DFT results

OFR2 gives Nb<sub>6</sub>AlSn [Pm-3] a cell volume (8 atoms) of 141.6 Å³ and a volume per atom of 17.70 Å³.

GGA-PBEsol predicts that Hf3V4N7 [C2/m] has a cell volume of 279.1 Å³ and a number of formula units Z of 2.

r2SCAN+rVV10 predicts that K<sub>28</sub>H<sub>26</sub>O [R3m] has a cell volume (hexagonal axes) of 3693 Å³, a number of atoms in the cell of 165 and a volume per atom of 22.38 Å³.

r2SCANh gives Cd<sub>27</sub>Be<sub>6</sub>Ga<sub>2</sub>S<sub>35</sub> [P1] a cell volume (Z = 1) of 1595 Å³ and a volume per atom of 22.78 Å³.

r²SCAN predicts that Mg3Sb2O8 [R-3m] has a cell volume (hexagonal axes, 39 atoms) of 465.3 Å³ and a volume per atom of 11.93 Å³.

SevenNet-0 (machine-learned potential) predicts that Li<sub>4</sub>YTaO<sub>6</sub> [C2] has a cell volume (24 atoms) of 252.8 Å³.

vdW-DF-cx predicts that Ca4AgAu2Bi [R-3m] has a cell volume (hexagonal axes) of 604.2 Å³, a number of formula units Z of 3 and a volume per atom of 25.18 Å³.

rev-vdW-DF2 predicts that BiTeI [P3m1] has a cell volume of 114.8 Å³, a number of atoms in the cell of 3 and a volume per atom of 38.27 Å³.

LDA gives Ni2PAs [P-6m2] a cell volume (4 atoms) of 50.67 Å³.

PET-MAD-S 1.6+D3(BJ) (machine-learned potential) predicts that SrCaSbI [P4/mmm] has a cell volume (Z = 1) of 140.5 Å³ and a volume per atom of 35.13 Å³.

PBE+D3 gives Al<sub>3</sub>As<sub>2</sub>P [Cmc2<sub>1</sub>] a cell volume (24 atoms) of 542.2 Å³.

GGA-PBE gives ordered Na<sub>0.5</sub>Li<sub>0.5</sub>TaO<sub>3</sub> [R3] a cell volume (hexagonal axes, 30 atoms) of 350.6 Å³.

LDA predicts that Cd<sub>3</sub>SbBr<sub>3</sub> [Pm-3m] has a cell volume (7 atoms) of 184.3 Å³ and a volume per atom of 26.33 Å³.

rSCAN predicts that Nb<sub>2</sub>WB<sub>6</sub> [R-3m] has a cell volume (hexagonal axes) of 246.2 Å³, a number of formula units Z of 3 and a volume per atom of 9.117 Å³.

MACE-MPA-0 (machine-learned potential) gives TiRu3Ta2 [P-3m1] a cell volume (Z = 1) of 92.33 Å³.

GGA-PBE gives LiYGa4 [P-6m2] a cell volume of 113.9 Å³ and a number of atoms in the cell of 6.